{"formula": "GaPt8Sr3", "sg": "R3m", "xc": "r2SCAN", "volume [Å³/atom]": 19.4}
{"formula": "SrZnAsF", "sg": "P4/nmm", "xc": "AFQMC on cohesion (against r2SCAN)", "correction by AFQMC to the cohesive energy [eV per atom]": -0.13}
{"formula": "MgRhGa2", "sg": "Cmcm", "case": "(111) surface", "xc": "r2SCAN", "surface energy [J/m2]": 1.14}
{"formula": "AuCu4In", "sg": "F-43m", "case": "neutral Au-on-In antisite, 24-atom cell, from the pure elements", "xc": "optB86b-vdW", "remark": "doubtful: it includes the strain energy of another functional's geometry", "formation energy [eV]": 0.25}
{"formula": "VFePt6", "sg": "P4/mmm", "xc": "r2SCAN+SOC", "orbital moments (spins along c, V) [μB]": 0.102, "orbital moments (spins along a, V) [μB]": 0.071}
{"formula": "Ga4CdSb4Se", "sg": "R3m", "case": "holes", "xc": "HSE06+SOC", "Seebeck coefficient at 300 K (doping 1e+18 per cm³) [μV/K]": 312, "Seebeck coefficient at 300 K (doping 1e+19 per cm³) [μV/K]": 132, "Seebeck coefficient at 300 K (doping 1e+20 per cm³) [μV/K]": 46}
{"formula": "RuCa3O6", "sg": "P21/c", "xc": "r2SCAN+U", "shear modulus [GPa]": 59, "Young's modulus [GPa]": 153}
{"formula": "InP0.756Sb0.244", "sg": "F-43m", "case": "random alloy", "xc": "HSE06", "calculated band gap [eV]": 0.92}
{"formula": "AlSr2BaO", "sg": "P4/mmm", "xc": "SevenNet-0 (machine-learned potential)", "bulk modulus [GPa]": 37}
{"formula": "AuSc4SeS2", "sg": "P2/m", "case": "neutral Se vacancy defect (VSe), 32-atom supercell, referenced to the pure elements", "xc": "r2SCAN", "formation energy [eV]": 4.03}
{"formula": "Cu2YCaSi4", "sg": "Amm2", "xc": "r2SCAN", "absorption of a small sphere in water (400 to 700 nm) [μm²/μm³]": 15, "absorption of a small sphere in water (700 to 1350 nm) [μm²/μm³]": 5.6}
{"formula": "AlMnV", "sg": "I4mm", "xc": "HSE06", "lowest optical phonon at the zone centre (negative if imaginary) [cm⁻¹]": 252.6}
{"formula": "HgCu2SiSe4", "sg": "Pmn21", "case": "substitutional Li impurity at the Hg site (LiHg), growth conditions most conducive to defect formation", "xc": "r2SCAN with HSE06 band edges", "formation energy with Fermi level in mid gap [eV]": 0.12}
{"formula": "NbMgLaSrO6(010) slab", "sg": "Pc", "xc": "r2SCAN", "surface energy [J/m2]": 1.26}
{"formula": "ZnAg2Ca2", "sg": "P4/mbm", "xc": "r2SCAN", "states at the Fermi level per eV per atom of its element (Ca 3d)": 0.50, "states at the Fermi level per eV per atom of its element (Ag 4d)": 0.029, "states at the Fermi level per eV per atom of its element (Zn 3d)": 0.004}
{"formula": "sulvanite-type copper vanadium telluride(110) slab", "case": "top layer half a plane of Cu2Te2, then CuVTe2", "xc": "r2SCAN+rVV10", "outer atoms move out from slab middle (Cu) [Å]": -0.36, "outer atoms move out from slab middle (Te) [Å]": 0.02}
{"formula": "Sc5Ge3", "sg": "P63/mcm", "xc": "MS2", "volume [Å³/atom]": 19.9}
{"formula": "CsCdAlP2", "sg": "Cccm", "xc": "r2SCANh", "remark": "without LO-TO splitting", "highest zone-center phonon [cm-1]": 417}
{"formula": "InZn3Ag3", "sg": "P63/m", "case": "neutral Zn on the Ag site (ZnAg), supercell of 28 atoms", "xc": "r2SCAN+D3(BJ)+SOC", "remark": "doubtful", "density of states within about 0.4 eV of the Fermi level [states/eV per atom]": 0.225}
{"formula": "AgVO3·H2O", "sg": "Pnma", "case": "substitutional Cl impurity at the O site (Cl_O), Wyck. 4c, x/a = 0.2, y/b = 0.25, z/c = 0.23", "xc": "r2SCAN+rVV10 with HSE06 band edges", "remark": "further charges may be stable", "transition level above valence band (+1/0) [eV]": 1.84, "transition level below conduction band (+1/0) [eV]": 1.49}
{"formula": "MnSiS4", "sg": "C2/m", "xc": "r2SCAN+rVV10", "Curie Weiss temperature [K]": 26}
{"formula": "La3Rh4In4", "sg": "Immm", "xc": "r2SCAN", "remark": "elastically unstable", "elastic constant (C44) [GPa]": -1.0, "elastic constant (C55) [GPa]": 3.5, "elastic constant (C66) [GPa]": 53.5}
{"formula": "SnAg2BaSe2S2", "sg": "C2", "xc": "r2SCAN+SOC", "valence spin splitting [meV]": 0.00, "conduction spin splitting [meV]": 0.00, "conduction spin splitting coefficient α [eV Å]": 0.17}
{"formula": "Mo8V", "sg": "I4/mmm", "xc": "r2SCAN", "resistivity times mean free path along worst axis [×10⁻¹⁶ Ω m²]": 7.75}